At the optB86b-vdW level, Co2TiGa [Fm-3m] shows a unit-cell volume of 193.9 Å³ and a number of formula units Z of 4.

According to DFT-LDA, In4SeS3 [Cm] has a unit cell volume of 416.6 Å³, a number of atoms in the cell of 16 and a volume per atom of 26.04 Å³.

At the r2SCAN meta-GGA level, Ba2Pt6SnB [R-3m] shows a cell volume (hexagonal axes, Z = 3) of 610.2 Å³.

At the revPBE level, MgFeTe2 [P-4m2] (remark: not the ground state) shows a unit cell volume (Z = 1) of 131.9 Å³.

According to rigid-ion Morse (force field), Ca2TiSiO6 [P4/mmm] has a unit-cell volume of 105.0 Å³ and a number of formula units Z of 1.

According to r2SCAN meta-GGA, W3N5 [Cmcm] has a volume of the unit cell of 296.6 Å³, a number of formula units Z of 4 and a volume per atom of 9.270 Å³.

At the r2SCAN meta-GGA level, EuTa4C4N [R3m] shows a conventional cell volume (hexagonal axes, 30 atoms) of 357.3 Å³ and a volume per atom of 11.91 Å³.

According to SevenNet-l3i5 (machine-learned potential), Ti2RuCu [P4/mmm] has a unit-cell volume (4 atoms) of 59.15 Å³.

According to MACE-MPA-0 (machine-learned potential), PdSb [Fm-3m] has a unit cell volume of 171.8 Å³, a number of formula units Z of 4 and a volume per atom of 21.47 Å³.

According to r2SCAN+rVV10, FrCeS2 [P63/mmc] has a volume of the unit cell of 257.8 Å³ and a number of atoms in the cell of 8.

According to MS-PBEl, Sr2PdCoSi2 [P-4m2] has a unit cell volume of 150.1 Å³, a number of atoms in the cell of 6 and a volume per atom of 25.02 Å³.

According to DFT (PBEsol), SiGe5O12 [Cm] has a volume of the unit cell (36 atoms) of 531.1 Å³.